Simulation summary

Formula & Symmetry & System & Method & Remark & Formation energy [eV per atom] & measured \\
\hline
orthorhombic CaNbO2N (calcium niobium oxynitride) & Pmc2_1, #26 & - & r²SCAN & - & -2.54 & - \\
monoclinic In2GaAs2Sb & Pm, #6 & - & LAK & doubtful: it includes the strain energy of another functional's geometry & -0.37 & - \\
monoclinic KBiTe2O8 & C2/c, #15 & - & r²SCAN & - & -1.30 & - \\
triclinic LiYMo2O8 (lithium yttrium molybdate) & P-1, #2 & - & r²SCAN & - & -2.60 & - \\
trigonal HfRuI6 & P-31m, #162 & - & r²SCAN+rVV10 & - & -0.69 & - \\
orthorhombic ordered Rb0.6Na0.4I & Immm, #71 & - & r²SCAN+rVV10 & - & -1.79 & - \\
rhombohedral Pd4Zn3In & R-3m, #166 & - & r²SCAN & - & -0.56 & - \\
triclinic GaReI6 & P-1, #2 & - & r²SCAN+rVV10 & - & -0.30 & - \\
orthorhombic TiW2NbC4 & Pmm2, #25 & - & PBEsol & - & -0.38 & - \\
AgCuTl2Se4 & I-42m & - & PBEsol & - & -0.18 & - \\
tetragonal Hf3In & I4/mmm, #139 & - & r²SCAN & - & -0.18 & - \\
Cu0.25Ag0.75GaSe2 & I-42d, #122 & random alloy & r²SCAN & - & -0.54 & - \\
tetragonal Hf5Hg4Al & P4/mmm, #123 & - & PBEsol+SOC & - & -0.27 & - \\
MgPdAgZn & F-43m & - & r²SCAN & - & -0.39 & - \\
CuNOF4 & C2/m & - & r²SCAN+rVV10 & - & -1.22 & - \\
tetragonal CoPd12Pt3 & P4/mmm, #123 & - & r²SCAN & - & -0.02 & - \\
tetragonal HgBeTe2 & I-42d, #122 & - & HSE06+D3 & - & -0.31 & - \\
monoclinic BaAg2Bi2O6 & C2/m, #12 & - & r²SCAN & - & -1.10 & - \\
monoclinic Sr3Zn2Sb4 & C2/m, #12 & - & r²SCAN+rVV10 & - & -0.86 & - \\
NaRaIrH6 & F-43m & - & r²SCAN & - & -0.58 & - \\
orthorhombic ordered SnSe0.5Te0.5 & Pmmn, #59 & - & LDA & - & -0.38 & - \\
tetragonal Cs4LaNp3O12 & I4/mmm, #139 & - & r²SCAN+U & - & -2.87 & - \\
orthorhombic TlGd2CuS4 & Cmcm, #63 & - & r²SCAN & - & -1.66 & - \\
PaCl5 & C2/c & - & r²SCAN+rVV10 & - & -2.16 & formation enthalpy -1145 kJ/mol, or -1.9779 eV/atom (single crystal, 298 K) \\